Ag7Mo4O16 (space group R-3m) by r2SCAN (remark: the magnetic order is undecided) => magnetic moment per formula unit 0.93 μB
holmium copper arsenide HoCuAs₂ (space group P4/nmm) by r2SCAN+SOC (remark: other calculations of this phase find no net moment) => magnetic moment 3.84 μB per formula unit
MgMn2Zn (space group P3m1) by r2SCAN => total spin moment per formula unit 0.00 μB
B2 TbMg by r2SCAN (remark: 4f moments left out) => net magnetic moment per f.u. 0.00 μ_B
VNiRuRh intermetallic (space group Pmmm) by r2SCAN => magnetic moment 0.00 μB/formula unit
La₅Pt₂In₄ intermetallic (space group Pbam) by r2SCAN => magnetic moment 0.35 μB per formula unit
Ga7AlO12 (space group P-1) by r2SCAN => magnetic moment 0.00 μB per formula unit
ruthenium palladium phosphide RuPdP (space group P4/nmm) by r2SCAN => magnetic moment 0.00 μB/formula unit
calcium titanium nickel silicide Ca₃Ti₃Ni₄Si₄ (space group P3̄m1) by PBE => net moment per formula unit 0.00 μB
LiAg2DyCl6 (space group R3) by r2SCAN+rVV10 (remark: 4f moments left out) => total spin moment 0.00 μB/formula unit
hexagonal MnNiGa by r2SCAN => total magnetic moment 4.0 μB/formula unit
Rb₃OCl (space group R3̄c) by r2SCAN => magnetic moment 0.00 μB per formula unit
lithium manganese chromium oxide Li₃MnCr₂O₆ (space group P1̄) by r2SCAN+U => magnetic moment per formula unit 0.00 μB
silver copper platinum oxide Ag₂CuPtO₄ (space group P2/m) by r2SCAN => net magnetic moment per f.u. 0.00 μ_B
TaPt₂ intermetallic (space group Immm) by r2SCAN => total magnetic moment 0.00 μB per formula unit
KLaN₂H₂ (space group I4/mcm) by HSE06 => net magnetic moment 0.00 μB/formula unit
Ru₃Ir₂Co intermetallic (space group P3̄m1) by BEEF-vdW (remark: another spin order may be lower) => net magnetic moment 1.43 μB per formula unit
Rh₂AuIn intermetallic (space group Fm3̄m) by r2SCAN => magnetic moment per formula unit 0.69 μB
Pb₂AlSbO₆ (space group Fm3̄m) by r2SCAN+rVV10 => total magnetic moment 0.00 μB per formula unit
CdI2-type VTe₂ by r2SCAN (remark: other calculations of this phase find no net moment) => net magnetic moment 1.28 μB/formula unit
silver tantalum niobium oxide Ag₂TaNbO₆ (space group P2₁/c) by r2SCAN => net moment per formula unit 0.00 μB
VO(AsO₄) (space group P1) by r2SCAN => net moment 0.00 μB/formula unit
calcium cobalt arsenide CaCo₂As₂ (space group I4/mmm) by PBE => magnetic moment per formula unit 1.32 μB
Mn2Co3Al (space group Cmmm) by r2SCAN => total spin moment per formula unit 8.07 μB